Task: estimate the DFT (PBE) result for Mn3 Ni1 O1 (P4/mmm) (remark: doubtful).
Answer: volume of the unit cell 61.63 Å³ and number of atoms in the cell 5

Task: estimate the r2SCAN meta-GGA result for Cd1 Pt1 Sr1 (Pnma).
Answer: cell volume V 291.2 Å³ and number of formula units Z 4

Task: estimate the r2SCAN meta-GGA result for Co1 Gd3 Ge2 (Pnma).
Answer: cell volume 550.1 Å³ and number of atoms in the cell 24

Q: What does PET-OMat-S (machine-learned potential) give for Al3 Co1 Pt2 (P4/mmm)?
A: The cell volume is 81.99 Å³, the number of atoms in the cell is 6 and the volume per atom is 13.66 Å³.

Q: What does r2SCAN meta-GGA give for pyrite-type ruthenium disulphide (Pa3̄)?
A: The conventional cell volume (12 atoms) is 178.7 Å³ and the volume per atom is 14.89 Å³.

Task: estimate the r2SCAN+rVV10 result for Be1 Hg1 Te2 (I4̄2d).
Answer: unit cell volume 443.0 Å³ and number of atoms in the cell 16

Q: What does rev-vdW-DF2 give for Fe2 Si2 Zr1 (I4/mmm)?
A: The cell volume V (10 atoms) is 136.8 Å³.

Q: What does DFT (PBEsol) give for Co2 Mn1 Pd1 (P3m1)?
A: The cell volume V (Z = 1) is 49.25 Å³ and the volume per atom is 12.31 Å³.

Task: estimate the r2SCAN meta-GGA result for Mo1 N2 Ta2 (P4/nmm).
Answer: unit cell volume (10 atoms) 116.6 Å³

Q: What does DFT-LDA give for PtPdS4 (P2/m)?
A: The unit cell volume is 96.91 Å³ and the number of formula units Z is 1.

Q: What does r2SCAN+rVV10 give for CuI3 (P-1)?
A: The cell volume (Z = 2) is 270.6 Å³.

Task: estimate the PET-OMat-S (machine-learned potential) result for Cl1 Ni1 O3 Sr2 (P4/nmm).
Answer: unit cell volume (14 atoms) 223.9 Å³ and volume per atom 15.99 Å³